DFT results

With r²SCAN+D3(BJ), we obtain for ZnAl2SnO6 [#164] (+2.4% biaxial strain in the (0001) plane, other dimensions held) an energy relative to the unstrained cell of 16.16 meV/atom and a mean in-plane stress, positive in tension of 9.568 GPa. With HSE06+D3, we obtain for La3CuO2S3 [#62] a theoretical least direct gap of 1.80 eV. Calculations on Li2(OH)Cl [#62] with DFT-r2SCAN yield a mean Bader charge (Li) of 0.90 e, a mean Bader charge (O) of -1.47 e, a mean Bader charge (H) of 0.57 e and a mean Bader charge (Cl) of -0.89 e. With DFT-r2SCAN, we obtain for LiCmTiO4 [P4/nmm] a net moment of 0.00 μB per formula unit. Calculations on Np3CmO8 [#166] with DFT-r2SCAN yield a net moment of 15 μB per formula unit and a magnetisation of 1.09 T. With DFT-r2SCAN, we obtain for La2NiPt3Al4 [#115] a states at the Fermi level per eV per atom of its element (La 5d) of 0.99, a states at the Fermi level per eV per atom of its element (La 4f) of 0.10, a states at the Fermi level per eV per atom of its element (Ni 3d) of 0.71, a states at the Fermi level per eV per atom of its element (Pt 5d) of 0.28 and a states at the Fermi level per eV per atom of its element (Al 3p) of 0.69. With DFT-r2SCAN, we obtain for Ca2RhCu [#38] a volume of 22.8 Å³ per atom. With DFT-r2SCAN, we obtain for YNi2Zn [#194] a mean Bader charge (Y) of 1.66 e, a mean Bader charge (Ni) of -0.76 e and a mean Bader charge (Zn) of -0.14 e. Calculations on AgAlSnSe4 [#82] with MACE-MPA-0 (machine-learned potential) yield an energy of formation of -0.52 eV per atom. With DFT-HSE06, we obtain for Ba2SrZr2PbO9 [#164] an energy of formation of -2.88 eV per atom. With r²SCAN+rVV10, we obtain for hexagonal Pt2B(0001) with a pyrite-type PdSb2(111) overlayer a shortest distance across of 2.70 Å and a contact potential of -0.90 eV. With DFT-r2SCAN, we obtain for Sc3AuAl3Sn2 [P-62m] a volume of 20.0 Å³ per atom.